Simulation summary

Mg3(BO3)2 (Pnnm)
functional: derived from diffusion Monte Carlo on cohesion (with LDA's fixed nodes) and from the RPA on formation and cohesion (on r²SCAN's orbitals)
cohesive energy missed by the RPA: 0.29 eV atom⁻¹

ordered MgTe0.25Se0.75 (R3m, No. 160)
functional: derived from diffusion Monte Carlo on cohesion (with LDA's fixed nodes) and from the RPA on formation and cohesion (on r²SCAN's orbitals)
cohesive energy missed by the RPA: 0.21 eV atom⁻¹